Within r2SCAN+U, Co2SiO4 (cobalt orthosilicate) (space group #74) is found to have a cell volume V (56 atoms) of 553.8 Å³. Within DFT (LDA), PtGeS4 (space group P2/m) (remark: doubtful: it relaxed to a cell whose proportions differ from the given one's by over 8%) is found to have a cell volume V (Z = 1) of 106.5 Å³. ScAlO3 (scandium aluminate) (space group #148) was studied in DFT-r2SCAN, where its cell volume (hexagonal axes) equals 300.9 Å³, its number of atoms in the cell equals 30 and its volume per atom equals 10.03 Å³. Heusler MnCo2Si was studied in DFT (LDA), where its volume of the unit cell equals 167.0 Å³, its number of formula units Z equals 4 and its volume per atom equals 10.44 Å³. SrLa2ZnO5 (space group #123) was studied in DFT-r2SCAN, where its cell volume V (Z = 1) equals 144.0 Å³. Within PBE+D3(BJ), HfZrNbS6 (space group #8) is found to have a cell volume V (18 atoms) of 366.0 Å³ and a volume per atom of 20.33 Å³. A7 P (space group R-3m) was studied in r2SCAN+D3(BJ), where its volume of the conventional unit cell (hexagonal axes, 6 atoms) equals 92.67 Å³. Within PET-MAD-S 1.6 (machine-learned potential), zinc-blende boron antimonide is found to have a unit-cell volume (8 atoms) of 144.4 Å³. Within rev-vdW-DF2, Mn (space group R-3m) is found to have a unit cell volume (hexagonal axes, 9 atoms) of 94.47 Å³ and a volume per atom of 10.50 Å³. SrZn2O3 (space group #36) was studied in HSEsol, where its volume of the unit cell (24 atoms) equals 331.9 Å³ and its volume per atom equals 13.83 Å³. V2GaN (space group #166) was studied in DFT-HSE06, where its volume of the unit cell (hexagonal axes) equals 139.3 Å³ and its number of formula units Z equals 3. InGa2NAs2 (space group #44) was studied in mBEEF, where its volume of the conventional unit cell equals 242.1 Å³ and its number of formula units Z equals 2. Within DFT-r2SCAN, CaSb2O4 (space group P42/mbc) is found to have a unit-cell volume of 524.4 Å³, a number of atoms in the cell of 28 and a volume per atom of 18.73 Å³. BeSiAs2 (space group Pmc21) was studied in DFT-HSE06, where its unit cell volume (8 atoms) equals 150.7 Å³. Within DFT-PBE, TiNiCuGa (space group P4mm) is found to have a unit-cell volume (Z = 1) of 55.06 Å³. Within PET-OMAD-S (machine-learned potential), PbMg2H6 (space group #123) is found to have a volume of the conventional unit cell of 112.2 Å³ and a number of formula units Z of 1. Within vdW-DF-C09, In2GaAlO6 (space group #187) is found to have a volume of the conventional unit cell of 115.1 Å³ and a number of atoms in the cell of 10. Within DFT-r2SCAN, Zr5Nb11N4 (space group #99) is found to have a cell volume of 319.2 Å³ and a number of formula units Z of 1. Within PET-OMat-S (machine-learned potential), CaCdSb (space group #189) is found to have a cell volume of 256.9 Å³, a number of formula units Z of 3 and a volume per atom of 28.54 Å³. Within r2SCAN+U, V2MoO6 (space group C2/m) is found to have a unit cell volume (36 atoms) of 374.0 Å³. Sb4Se4TeS (space group #12) was studied in BEEF-vdW, where its unit-cell volume equals 604.2 Å³, its number of atoms in the cell equals 20 and its volume per atom equals 30.21 Å³. CdCl2-type NiI2 (space group R-3m) was studied in vdW-DF3-opt2, where its conventional cell volume (hexagonal axes, Z = 3) equals 250.6 Å³. Ti2MnB2 (space group #65) was studied in DFT-r2SCAN, where its volume of the unit cell equals 104.2 Å³ and its number of formula units Z equals 2. ZrPtZn (space group #62) was studied in DFT-r2SCAN, where its unit cell volume (Z = 4) equals 209.0 Å³.